- monoclinic K2CrPu3O12 (Cm): r2SCAN+U magnetic moment 0.44 μB/atom
- Na2Ni3O5 (P-1): HSE06 hybrid DFT magnetic moment 0.00 μB/atom
- orthorhombic ordered Cs0.5K0.5Fe2S3 (Amm2): r2SCAN meta-GGA magnetic moment 0.00 μB/atom
- Ge3S5 (R-3m): r2SCAN+rVV10 magnetic moment 0.00 μB/atom
- spinel CuCr2Te4: r2SCAN meta-GGA magnetic moment 0.78 μB/atom [experiment: saturation moment per atom 0.704 μB (spinel, 4 K)]
- monoclinic ordered FeTaTe2.5Se0.5 (Pm): HSE06+D3(BJ) magnetic moment 0.59 μB/atom
- triclinic Li5Co3O8 (P1): r2SCAN+U magnetic moment 0.00 μB/atom
- monoclinic Cu2HgSn2O4 (P2_1/c): r2SCAN+rVV10 magnetic moment 0.00 μB/atom